Simulation summary

orthorhombic Ag-Zn-Al compound Ag₂ZnAl in Imm2 was studied in r2SCAN, where its lightness (L*) equals 85, its a* value equals 1, its CIELAB b* (+ yellow, − blue) equals 0.00 and its C* (CIELAB color) equals 1.
cubic Mn-Pt-Cu compound MnPt₆Cu in Fm3̄m was studied in r2SCAN, where its lightness (L*) equals 85, its a* value equals 0.00, its CIELAB b* (+ yellow, − blue) equals -2 and its C* (CIELAB color) equals 2.
Within r2SCAN, Zr2Ta3Mo in R-3m is found to have a lightness (L*) of 82, an a* value of -2, a CIELAB b* (+ yellow, − blue) of -1 and a C* (CIELAB color) of 2.
orthorhombic Nb-Ga-Sn compound Nb₁₂GaSn₃ in Pmmm was studied in r2SCAN, where its lightness (L*) equals 80, its a* value equals 2, its CIELAB b* (+ yellow, − blue) equals 1 and its C* (CIELAB color) equals 2.
Within r2SCAN, LaCo2Al10 in Cmcm is found to have a lightness (L*) of 82, an a* value of 1, a CIELAB b* (+ yellow, − blue) of 1 and a C* (CIELAB color) of 2.
Within r2SCAN, monoclinic calcium scandium tantalum nitride Ca₃Sc₂TaN₆ in C2/m is found to have a lightness (L*) of 59, an a* value of -1, a CIELAB b* (+ yellow, − blue) of -3 and a C* (CIELAB color) of 3.
Within r2SCAN, orthorhombic Hf-Zn-Al compound Hf₆Zn₅Al in Immm is found to have a lightness (L*) of 80, an a* value of 0.00, a CIELAB b* (+ yellow, − blue) of 1 and a C* (CIELAB color) of 1.
tetragonal Ba-Sr-Ca-Au compound BaSr₂CaAu in P4/mmm was studied in r2SCAN, where its lightness (L*) equals 80, its a* value equals -5, its CIELAB b* (+ yellow, − blue) equals 5 and its C* (CIELAB color) equals 7.
orthorhombic niobium rhodium carbide Nb₆RhC₄ in Cmcm was studied in r2SCAN, where its lightness (L*) equals 78, its a* value equals 0.00, its CIELAB b* (+ yellow, − blue) equals 6 and its C* (CIELAB color) equals 6.
monoclinic Ta₂NiSe₄S₂ in C2/m was studied in r²SCAN+rVV10, where its lightness (L*) equals 66, its a* value equals 1, its CIELAB b* (+ yellow, − blue) equals 0.00 and its C* (CIELAB color) equals 1.
tetragonal Fe-Zn compound Fe₄Zn in I4/m was studied in r2SCAN, where its lightness (L*) equals 78, its a* value equals 2, its CIELAB b* (+ yellow, − blue) equals 3 and its C* (CIELAB color) equals 3.
Within r2SCAN, rhombohedral scandium gold nitride Sc₃AuN in R3̄c is found to have a lightness (L*) of 68, an a* value of 1, a CIELAB b* (+ yellow, − blue) of -1 and a C* (CIELAB color) of 1.
YNi2Sn in P63/mmc was studied in r2SCAN, where its lightness (L*) equals 74, its a* value equals 3, its CIELAB b* (+ yellow, − blue) equals 10 and its C* (CIELAB color) equals 11.
Within r2SCAN, tetragonal barium nickel palladium antimonide Ba₂NiPd₃Sb₄ in P4̄m2 is found to have a lightness (L*) of 69, an a* value of 8, a CIELAB b* (+ yellow, − blue) of 7 and a C* (CIELAB color) of 10.
hexagonal Nb-Cu compound NbCu₂ in P6/mmm was studied in r2SCAN, where its lightness (L*) equals 85, its a* value equals -2, its CIELAB b* (+ yellow, − blue) equals 2 and its C* (CIELAB color) equals 3.
AgZn2GaAl in P21/m was studied in r2SCAN, where its lightness (L*) equals 88, its a* value equals 0.00, its CIELAB b* (+ yellow, − blue) equals 0.00 and its C* (CIELAB color) equals 0.00.
Within r2SCAN, orthorhombic Sc-Mg-Ir compound ScMg₂Ir₂ in Cmmm is found to have a lightness (L*) of 81, an a* value of 1, a CIELAB b* (+ yellow, − blue) of 12 and a C* (CIELAB color) of 12.
hexagonal Co (cobalt) in P6/mmm was studied in r2SCAN, where its lightness (L*) equals 86, its a* value equals 1, its CIELAB b* (+ yellow, − blue) equals 2 and its C* (CIELAB color) equals 2.
tetragonal ordered W₀.₅Mo₀.₅ in P4/nmm was studied in r2SCAN, where its lightness (L*) equals 80, its a* value equals 1, its CIELAB b* (+ yellow, − blue) equals 1 and its C* (CIELAB color) equals 2.
tetragonal neodymium iron silicide NdFeSi in P4/nmm was studied in r2SCAN, where its lightness (L*) equals 72, its a* value equals 2, its CIELAB b* (+ yellow, − blue) equals 2 and its C* (CIELAB color) equals 3.
tetragonal rubidium silver selenide RbAg₅Se₃ in P4/nbm was studied in r2SCAN, where its lightness (L*) equals 61, its a* value equals -1, its CIELAB b* (+ yellow, − blue) equals -2 and its C* (CIELAB color) equals 2.
orthorhombic Sr-Pt-Cu compound Sr₂PtCu₃ in Pmm2 was studied in r2SCAN, where its lightness (L*) equals 73, its a* value equals 1, its CIELAB b* (+ yellow, − blue) equals -1 and its C* (CIELAB color) equals 2.
Within r2SCAN, B2 YMg in Pm3̄m is found to have a lightness (L*) of 78, an a* value of 5, a CIELAB b* (+ yellow, − blue) of -5 and a C* (CIELAB color) of 7.
Within r2SCAN, tetragonal Y-Hf-Ga compound Y₃HfGa₁₂ in P4/mmm is found to have a lightness (L*) of 86, an a* value of -1, a CIELAB b* (+ yellow, − blue) of -1 and a C* (CIELAB color) of 1.
Within r2SCAN, monoclinic KBaBiPoO₆ in P2₁/m is found to have a lightness (L*) of 43, an a* value of -3, a CIELAB b* (+ yellow, − blue) of 3 and a C* (CIELAB color) of 4.
Within r2SCAN, rhombohedral Sr-Ru-Ir-Ga compound SrRu₂IrGa₄ in R3̄m is found to have a lightness (L*) of 73, an a* value of -2, a CIELAB b* (+ yellow, − blue) of 2 and a C* (CIELAB color) of 3.
Within r²SCAN+rVV10, orthorhombic Sn₃SbAs₂ in Fmm2 is found to have a lightness (L*) of 86, an a* value of -2, a CIELAB b* (+ yellow, − blue) of -2 and a C* (CIELAB color) of 3.
Within r2SCAN, pyrite-type copper diselenide is found to have a lightness (L*) of 64, an a* value of -7, a CIELAB b* (+ yellow, − blue) of -9 and a C* (CIELAB color) of 12.
rhombohedral Sc-Cu-Zn compound Sc₃Cu₈Zn in R3m was studied in r2SCAN, where its lightness (L*) equals 81, its a* value equals -1, its CIELAB b* (+ yellow, − blue) equals 7 and its C* (CIELAB color) equals 7.
Within r2SCAN, tetragonal DyS₂ (dysprosium disulfide) in P4/nmm is found to have a lightness (L*) of 72, an a* value of 7, a CIELAB b* (+ yellow, − blue) of 45 and a C* (CIELAB color) of 45.
hexagonal Ca-Mg-Pd compound Ca₃Mg₂Pd₃ in P6₃/mcm was studied in r2SCAN, where its lightness (L*) equals 86, its a* value equals 0.00, its CIELAB b* (+ yellow, − blue) equals 19 and its C* (CIELAB color) equals 19.
Within r2SCAN, tetragonal Zr-Pd-Zn-Ga compound ZrPd₄Zn₂Ga in P4/mmm is found to have a lightness (L*) of 72, an a* value of -3, a CIELAB b* (+ yellow, − blue) of -4 and a C* (CIELAB color) of 5.